Calculated properties

Task: estimate the r2SCAN + spin-orbit coupling result for K2NaGdCl6 (space group Fm-3m).
Answer: orbital moments (spins along a, Gd) 0.013 μB

Q: What does HSE06 give for the (10-10) face of hexagonal sodium diselenide (space group P63/mmc) (terminated by Na (out of NaSe2), with 2 Se (out of NaSe2) and 2 Na beneath, from the bulk band edges)?
A: The surface electron affinity is 2.3 eV.